Simulation summary

Ga2Al2GeO8 in C2/m was studied in DFT-r2SCAN, where its modulus of rigidity equals 92.1 GPa, its E-modulus equals 237 GPa, its Poisson ratio equals 0.29, its ρ equals 4.81 g cm⁻³, its bulk modulus equals 177 GPa and its AU equals 0.60.
the RbLiO(102) surface in Pnma (top layer Li, then Rb) was studied in DFT-r2SCAN, where its surface energy per unit area equals 0.44 J/m2.
Within DFT-r2SCAN, Sc2InGaN4 in Ima2 (under an applied pressure of 2.5 GPa) is found to have an average volume per atom of 13.8 Å^3/atom.
A substitutional Pt impurity at the La site (Pt_La) in a-La40O60 (⟨…⟩ over sites) was studied in DFT-HSE06 (remark: this method missed its lab check; a learned potential made the glass), where its vertical charge transition level above the VBM, charge -1 to 0 equals 0.64 eV, its vertical transition level (-1 → 0), depth below the conduction band minimum equals 4.10 eV, its vertical charge transition level above the VBM, charge -2 to -1 equals 0.72 eV, its vertical transition level (-2 → -1), depth below the conduction band minimum equals 4.03 eV, its vertical charge transition level above the VBM, charge -2 to -3 equals 3.51 eV and its vertical transition level (-2 → -3), depth below the conduction band minimum equals 1.23 eV.
MgSb2Te4 in R-3m was studied in r2SCAN+rVV10, where its hole effective mass in the ab plane equals 0.46 mₑ and its mh* (∥ c) equals 0.41 mₑ.
Within DFT-r2SCAN, Li2IrF6 in P4_2/mnm is found to have a Curie-Weiss temperature θCW of 0.43 K.
Within DFT-r2SCAN, Ca2ScPt4Ga3 in P-4m2 is found to have a closest Pt–Ga contact distance of 2.50 Å, a closest Sc–Pt contact distance of 2.65 Å and a closest Ca–Ga contact distance of 3.16 Å.
CaMnF5 in C2/c was studied in r2SCAN+U, where its TN equals 13 K, its mean-field critical temperature equals 84 K, its Curie-Weiss temperature θCW equals -82 K, its energy span of the magnon dispersion equals 11 meV, its spin-wave velocity vsw (maximum) equals 6.4 km s⁻¹ and its slowest spin-wave velocity vsw equals 0.31 km s⁻¹.
ErPtGa5 in P4/mmm was studied in r2SCAN with the coupling to phonons, where its electronic specific heat coefficient γ calculated with r2SCAN equals 8.25 mJ/(mol K²).
La6Pt4Sn in Cmcm was studied in DFT-r2SCAN, where its volume magnetization μ0M equals 0.020 T and its spin polarization at EF equals 14 %.
PdAuF6 in P2_1/c was studied in r2SCAN+rVV10, where its E_above_hull equals 59 meV atom⁻¹, its cohesive energy of the solid equals 2.97 eV atom⁻¹, its ρ equals 6.39 g cm⁻³ and its SOC-corrected formation energy equals -1.275 eV atom⁻¹.
Within r2SCAN+rVV10, TaIrTe4 in Cm is found to have a Fermi-level density of states of 0.071 per eV per atom.
Within r2SCAN shifted to the HSE06 gap with spin–orbit coupling, BaBiBS4 in C2/m is found to have a calculated E_onset − Eg of 0.22 eV, an absorption threshold for vertical transitions at α = 10 μm⁻¹ of 2.88 eV, a linear absorption coefficient (direct transitions, 589 nm) of 0.00 per μm and a η_max of an ideal 0.5 μm thick solar cell (direct transitions only) of 8.2 %.
Fr2VAs2 in Ibam was studied in DFT-HSE06, where its calculated band gap equals 0.87 eV.
LiRaAs in P6_3/mmc was studied in r2SCAN+rVV10, where its modulus of rigidity equals 27.3 GPa, its E-modulus equals 65.8 GPa, its Poisson ratio equals 0.20, its ρ equals 5.88 g cm⁻³, its bulk modulus equals 37.0 GPa and its AU equals 0.08.
N on O's site next to N on O's site in rhombohedral LaAlO3 in R-3c was studied in PBE0, where its binding energy Eb (positive means attraction) for (N_O–N_O) (q = 0) formed from N_O (q = 0) + N_O (q = 0) equals 1.05 eV.
Within HSE03, TiZnCd2 in P4/mmm (at the lattice parameters of TiZnIn2) is found to have a net magnetization of 0.51 μB/atom.
SrMg2Au2 in I4/mmm was studied in DFT-r2SCAN, where its modulus of rigidity equals 19.4 GPa, its E-modulus equals 52.2 GPa, its Poisson ratio equals 0.35, its ρ equals 7.45 g cm⁻³, its bulk modulus equals 56.0 GPa and its AU equals 0.18.
Ba4Nd2Cu2O9 in P-4n2 was studied in DFT-r2SCAN, where its closest Cu–O contact distance equals 1.94 Å, its closest Nd–O contact distance equals 2.29 Å and its closest Ba–O contact distance equals 2.62 Å.
Within DFT-r2SCAN, Ti5Mn4Ag in P4/mmm is found to have a net magnetization of 0.21 μB/atom.
NiPd2S2 in Ibam was studied in DFT-r2SCAN, where its Fermi-level density of states equals 0.63 per eV per atom.
Within DFT-r2SCAN, Cr2NiRh in Pmmn is found to have a magnitude of the Ni quadrupole coupling constant of 6.47 MHz, a Ni NQR frequency ν_NQR (highest line) of 3.46 MHz, an electric field gradient (EFG) Vzz at rhodium nuclei of 2.73 ×10²¹ V/m² and an EFG asymmetry (Rh) of 0.53.
SbAlF6 in R-3 (at the lattice parameters of IrAlF6) was studied in DFT-HSE06, where its lowest zone-center optical phonon frequency (negative if imaginary) equals 115.9 cm^-1.
TiSn3S6Se2 in R-3m was studied in DFT (LDA), where its calculated minimum vertical band gap equals 0.328 eV.
Within DFT-r2SCAN, rutile TiO2 is found to have an ε∞ of 7.00, a refr. index of 2.64, a birefringence of 0.230, a reflectance R (hν < Eg) of 0.204, an electronic polarizability of 4.97 Å³ per formula unit and a wavenumber of the highest-lying longitudinal polar phonon of 793 cm^-1. When TiO2 (P42/mnm) is measured, the electronic permittivity is 7.37 (rutile, weighted mean over directions), the refractive index is 2.616 (rutile, at 589 nm, lower of two principal indices) and the size of the birefringence is 0.287 (rutile, at 589 nm).
Within r2SCAN+rVV10, the RhIrSe3(11-20) surface in R3c is found to have a surface energy per unit area of 1.23 J/m2.
Sc4Rh2Au in R-3m was studied in DFT-r2SCAN, where its bandwidth of hyperbolic dispersion equals 0.00 eV and its average interband ε₂ between 800 and 2500 nm equals 31.
Within r2SCAN+U, SrMn6O11 in Cmc2_1 (600 K) is found to have a cubic-to-harmonic force ratio in percent at classical thermal displacements of 20, a four-phonon scattering as a percentage of all scattering of heat-carrying phonons of 11 and a percent of lattice heat conduction due to interband phonon tunneling of 38.
TiP-type ZrAs in P63/mmc was studied in DFT-r2SCAN, where its modulus of rigidity equals 71 GPa and its E-modulus equals 179 GPa.
CaCuSeF in P4/nmm was studied in r2SCAN shifted to the HSE06 gap, where its calculated E_onset − Eg equals 0.05 eV, its absorption threshold for vertical transitions at α = 10 μm⁻¹ equals 3.55 eV, its linear absorption coefficient (direct transitions, 589 nm) equals 0.00 per μm and its η_max of an ideal 0.5 μm thick solar cell (direct transitions only) equals 10.6 %.
Within r2SCAN+rVV10 shifted to the HSE06 gap, Bi6MnSe10 in R-3m is found to have a calculated E_onset − Eg of 0.48 eV, an absorption threshold for vertical transitions at α = 10 μm⁻¹ of 1.89 eV, a linear absorption coefficient (direct transitions, 589 nm) of 18 per μm and a η_max of an ideal 0.5 μm thick solar cell (direct transitions only) of 20.6 %.
Ni5SnP in P4/mmm was studied in DFT-r2SCAN, where its ρ equals 8.662 g cm⁻³, its avg. NN distance rNN equals 2.334 Å, its lattice parameter a equals 3.666 Å, its length of lattice vector c equals 6.321 Å and its average nearest-neighbor distance at the 12-coordinate Sn site equals 2.619 Å.